DFT results

Within r2SCAN+U, Ba₃PuZr₂O₉ (space group P3̄m1) is found to have an absolute local spin moment on Pu including SOC of 3.36 μ_B.